Sr7Mn4O15 in P21/c was studied in r2SCAN+U, where its ΔE<sub>hull</sub> equals 0.0 meV/atom and its density equals 5.23 g cm⁻³.
Within HSE06, CsRbPdSe<sub>2</sub> in C2/m, #12 is found to have a Voigt–Reuss–Hill shear modulus of 12.09 GPa, a Hill Young's modulus E<sub>H</sub> of 31.62 GPa, a Rb<sub>2</sub>PdSe<sub>2</sub>–Cs<sub>2</sub>PdSe<sub>2</sub> mixing energy (Immm endmembers as reference) of 5.509 meV/atom, a Poisson's ratio (Voigt–Reuss–Hill average) of 0.307, a longitudinal wave velocity of the polycrystalline aggregate of 2.920 km s⁻¹ and a shear sound speed (polycrystalline) of 1.540 km s⁻¹.
Within r2SCAN, Ti8CoOs3 in P4/mmm is found to have an elongation of the Wulff shape of 1, a Wulff shape flatness of 1.1, a fractional area of the dominant set of symmetry-equivalent faces on the Wulff polyhedron of 40 %, an average surface energy of the equilibrium crystal shape of 2.281 J m⁻², a formation energy of a 5-nanometer particle of -0.176 eV atom⁻¹ and an equilibrium crystal shape (ECS) sphericity Ψ of 0.93.
MoTe<sub>2</sub>O<sub>7</sub> in P2<sub>1</sub>/c, #14 was studied in r2SCAN, where its vibrational free energy at 50 K equals 68 meV/atom, its vibrational free energy at 100 K equals 66 meV/atom, its vibrational free energy at 200 K equals 55 meV/atom, its vibrational free energy at 298 K equals 36 meV/atom, its vibrational free energy at 600 K equals -57 meV/atom and its vibrational free energy at 1000 K equals -234 meV/atom.
DyI<sub>3</sub> in C2/m, #12 was studied in HSE06 (remark: 4f levels left out), where its computed VBM–CBM gap equals 3.53 eV.
TiSHCl in R3m, #160 (+1.6% equibiaxial strain in (0001), other strain components zero) was studied in HSE06+D3, where its computed smallest direct gap equals 2.227 eV, its m<sub>h</sub>* (harmonic average over directions) equals 0.979 m_0, its strain energy equals 4.957 meV/atom and its mean in-plane stress σ<sub>∥</sub> (positive = tensile) equals 3.718 GPa.
Within r2SCAN, Ba7Ta2Nb4O21 in R-3m is found to have a bulk modulus −V(∂P/∂V) of 135 GPa.
MnVO<sub>4</sub> in Cmcm, #63 was studied in r2SCAN, where its cell volume per atom equals 11.9 A^3/atom.